First-principles data

## AgZnVO4 (I-4), Si on V's site
r2SCAN with HSE06 band edges results
remark: further charges may be stable
ε(0/-) − E_v: 1.41 eV
E_c − ε(0/-): 2.35 eV

## ordered BaSe0.25S0.75 (Cmmm), K-on-Ba substitution (K_{Ba}), site 4g at 0.24 0 0
DD-RSH-CAM results
remark: further charges may be stable
ε(+/-) − E_v: 0.60 eV
E_c − ε(+/-): 3.11 eV

## Ti2SnO6 (P-31m), interstitial Ti (Ti_{i})
DD-RSH-CAM results
ε(4+/3+) − E_v: 3.70 eV

## barium hexafluoroplumbate(IV) (R-3), S-on-F substitution (S_{F})
DFT-HSE06 results
remark: further charges may be stable
ε(0/-) − E_v: 4.13 eV
E_c − ε(0/-): 1.23 eV

## B1 magnesium monoxide, vacancy–vacancy defect pair (V_{Mg}–V_{Mg})
DFT-r2SCAN results
remark: the host may rearrange around v_Mg–v_Mg(+1); a lower state of v_Mg–v_Mg(+1) may be missing; v_Mg–v_Mg(0) can rearrange into a lower defect; the host may rearrange around v_Mg–v_Mg(0)
ε(+/0) − E_v: -0.06 eV

## zinc-blende boron monoarsenide, Si–H defect pair (Si_{As}–H_{i})
DFT-HSE06 results
ε(0/2-) − E_v: 1.81 eV
E_c − ε(0/2-): 0.02 eV

## Nb2O2(SO4)3 (Pna21), O vacancy, site 4a at 0.12 0.65 0.23
r2SCAN with HSE06 band edges results
ε(2+/+) − E_v: 2.59 eV
E_c − ε(2+/+): 2.16 eV
ε(+/0) − E_v: 3.63 eV
E_c − ε(+/0): 1.12 eV

## o-hafnium(IV) oxide (Pca2_1), Nb-on-Hf substitution (Nb_{Hf})
DFT-HSE06 results
ε(+/0) − E_v: 3.59 eV
E_c − ε(+/0): 2.49 eV
ε(0/-) − E_v: 4.20 eV
E_c − ε(0/-): 1.88 eV
ε(-/3-) − E_v: 5.56 eV
E_c − ε(-/3-): 0.52 eV

## Ca3WO6 (R-3), interstitial Ca
r2SCAN with HSE06 band edges results
remark: further charges may be stable
ε(2+/+) − E_v: 3.73 eV
E_c − ε(2+/+): 1.14 eV

## HfSiO4 glass, Mo-on-Hf substitution (Mo_{Hf}), mean over sites
DFT-HSE06 results
remark: this method failed its lab check; a learned potential made the glass
ε(2+/+) − E_v: 1.96 eV
E_c − ε(2+/+): 3.98 eV
ε(+/0) − E_v: 2.85 eV
E_c − ε(+/0): 3.08 eV
ε(0/-) − E_v: 3.76 eV
E_c − ε(0/-): 2.18 eV

## Tl4SiS4 (Cc), Se on S's site, site 4a at 0.35 0.35 0.63
r2SCAN+rVV10 with HSE06 band edges results
remark: further charges may be stable
ε(2+/0) − E_v: 0.01 eV
E_c − ε(2+/0): 2.44 eV

## Cu2CdSiTeSe3 (Cm), F on Se's site, site 4b at 0.36 0.28 0.22
DFT-HSE06 results
ε(+/0) − E_v: 1.36 eV
E_c − ε(+/0): 0.01 eV